DFT results

At the DFT (PBEsol) level, ScGaAlN3 [Imm2] (-1% biaxial strain in the (001) plane) shows a theoretical electronic band gap of 1.5 eV.
At the SOGGA level, orthorhombic Co₅Mo [No. 65] shows a theoretical electronic band gap of 0.0 eV.
According to r2SCAN meta-GGA, rhombohedral samarium nickel oxide (SmNiO₃) [No. 167] (remark: 4f levels left out) has a theoretical electronic band gap of 0.0 eV.
At the r2SCAN meta-GGA level, tetragonal RuMn₆TaAs₂ [No. 99] shows a theoretical electronic band gap of 0.0 eV.